| formula | space group | case | theory | remark | result | experiment |
|---|---|---|---|---|---|---|
| Rb₂BeTe₂ | Ibam, no. 72 | - | r2SCAN+rVV10 | - | energy above hull 0.0 meV/atom; cohesive energy 3.08 eV/atom; density 4.08 g/cm³; formation energy with spin-orbit coupling -0.959 eV/atom | - |
| AgScSe₂ | P3̄m1, no. 164 | carriers: holes | PBEsol, with HSE06's band energies | - | acoustic phonons' share of the holes' resistance, to the nearest 5% 0.00 %; holes' density-of-states mass on HSE06's bands 0.33 mₑ | - |
| LiMnCrO₄ | P4₁22, no. 91 | double counting: following, bands: r2scan, kelvin: 600, wavelength: 633 | r2SCAN+DMFT at 600 K with no U on the anions, paramagnetic, at long wavelengths | - | long-wave refractive index by DMFT 2.29 | - |
| RhSbS | P213 | - | r2SCAN meta-GGA | - | powder d 28.4 pm/V; largest d with pump and harmonic polarised alike 38.8 pm/V; refractive index 4.199; Miller ratio 0.006 pm/V | - |
| Zr₆Co₅Ni | Immm, no. 71 | - | r2SCAN meta-GGA | - | plasma frequency 3.79 eV; rms Fermi velocity 3.85 ×10⁵ m/s; resistivity times mean free path 14.4 ×10⁻¹⁶ Ω m²; lowest plasma frequency 3.49 eV; highest plasma frequency 4.02 eV; resistivity times mean free path along best axis 12.6 ×10⁻¹⁶ Ω m² | - |
| SrAu2GeS2Se2 | P1 | - | WC | doubtful: it includes the strain energy of another functional's geometry | energy relative to the C2 order 9.865 meV/atom | - |
| Ag5Cu2 | C2/m | - | r2SCAN meta-GGA | - | density of states within about 0.2 eV of the Fermi level 0.256 states/eV per atom | - |
| Sr3In11 | Immm | - | r2SCAN meta-GGA | - | phonon energy below which half of the resistivity at 77 K lies 6.2 meV | - |
| Ba₂Mg₆Si₂Ge | Imm2, no. 44 | - | PET-OMat-S (machine-learned potential) | - | volume 26 Å³/atom | - |
| Na2CrH5 | Pnma | - | r2SCAN meta-GGA | - | nearest neighbours (Cr–H) 1.68 Å; nearest neighbours (Na–H) 2.28 Å | - |
| SrMg(110) (Pm3̄m)/SrF₂(110) (Fm3̄m) interface | - | - | r2SCAN+rVV10 | this method failed a lab check: work of separation | work of separation 0.890 J/m² | - |
| KTbO₂ | R3̄m, no. 166 | - | r2SCAN meta-GGA | - | quadrupole coupling size (O) 0.233 MHz; highest NQR line (O) 0.070 MHz | - |
| Cs3PdO2 | Pnnm | - | HSE06 hybrid DFT | - | calculated band gap 1.7 eV | - |
| SnGeO₄ | Cmmm, no. 65 | -1.2% biaxial strain parallel to (100) | vdW-DF-C09 | - | calculated band gap 0.9 eV | - |
| Fd-3m LaNi2(100) on Fd-3m Si(100), fit 2 | - | - | r2SCAN+rVV10 | this method failed a lab check: work of separation | work of separation 3.36 J/m² | - |
| K₂Li₄BiAs | Pmm2, no. 25 | - | r2SCAN+SOC | - | volume 26 Å³/atom | - |
| CrO₃ | Ama2, no. 40 | - | r2SCAN+rVV10 | - | energy above hull 43 meV/atom; cohesive energy 4.73 eV/atom; density 3.02 g/cm³ | cohesive energy = 1733.6 kJ/mol (standard enthalpy of atomisation at 298 K), density = 2.81 g/cm³ (orthorhombic) |
| NiTcCl6 | P-31m | - | r2SCAN+U+rVV10 | - | formation energy -1.0 eV/atom | - |
| C14H13N3O4S | P-1 | - | HSE06 hybrid DFT | - | calculated band gap 2.8 eV | - |
| Na₃In(PO₄)₂ | C2/m, no. 12 | - | r2SCAN meta-GGA | - | shear modulus 44.8 GPa; Young's modulus 113 GPa; Poisson ratio 0.27; density 3.74 g/cm³; hydrostatic bulk modulus 80.4 GPa; universal anisotropy index 0.59 | - |
| YScAg₄ | Cmmm, no. 65 | - | r2SCAN+rVV10 | - | volume 20 Å³/atom | - |
| Ba3SrIr | Cc | - | r2SCAN+rVV10 | - | elastic constant (C46) 0.8 GPa | - |
| TiMnFe | Imma, no. 74 | - | r2SCAN meta-GGA | - | absorption of a small sphere in water (400 to 700 nm) 13 μm²/μm³; absorption of a small sphere in water (700 to 1350 nm) 3.8 μm²/μm³ | - |
| calcite-type ScBO3 | R-3c | - | r2SCAN shifted to the HSE06 gap | - | refractive index at 589 nm (across c) 1.86; refractive index at 589 nm (along c) 1.80 | refractive index = 1.872 (calcite type, in the basal plane), refractive index = 1.78 (calcite type, along c) |
| La₅GeS₅ | C2/m, no. 12 | - | r2SCAN+rVV10 | - | mean interband ε2 from 800 to 2500 nm 3.2 | - |
| VMn₅Ru₆ | Cmmm, no. 65 | - | r2SCAN meta-GGA | - | net magnetic moment 1.4 μB/atom | - |
| Sr₃Zn₄Ge₂ | C2/m, no. 12 | - | r2SCAN meta-GGA | - | unscreened plasma energy of free electrons 3.34 eV; least unscreened plasma energy over polarisations 2.67 eV; lowest plasmon 11.66 eV; plasmonic quality −ε1/ε2 at 633 nm 0.29; sunlight absorbed by an opaque piece 50 %; daylight through a 10 nm film 36 % | - |
| monoclinic HfO₂ | - | Hf-site vacancy, at the chemical potential limit most favorable to the defect | r2SCAN with HSE06 band edges | further charges may be stable | formation energy with Fermi level at valence band top (charge +1) 6.08 eV; formation energy with Fermi level at valence band top (charge 0) 6.67 eV; formation energy with Fermi level at valence band top (charge -1) 8.52 eV; formation energy with Fermi level at valence band top (charge -2) 10.45 eV; formation energy with Fermi level at valence band top (charge -3) 11.94 eV; formation energy with Fermi level at valence band top (charge -4) 14.04 eV | - |
| Sr₂TeO₅ | C2/m, no. 12 | NSP calculation | r2SCAN meta-GGA | - | volume 14 Å³/atom | - |
| Ba₂Sc₂O₅ | Ima2, no. 46 | - | r2SCAN meta-GGA | - | bulk modulus 108 GPa | - |
| Nb3MoCo8 | P3m1 | Cu substituting for Co (site 4 of 4), 4.17% Cu | r2SCAN meta-GGA | - | density of states within about 0.4 eV of the Fermi level 1.059 states/eV per atom; spin polarisation near the Fermi level -24.75 %; net spin moment of the cell 43.44 μB; largest spin moment on one atom 1.842 μB | - |
| YMnRu | Imma, no. 74 | - | r2SCAN meta-GGA | - | field gradient Vzz (Ru) -4.76 ×10²¹ V/m²; field gradient's asymmetry (Ru) 0.39; quadrupole coupling size (Ru) 53.0 MHz; highest NQR line (Ru) 15.4 MHz | - |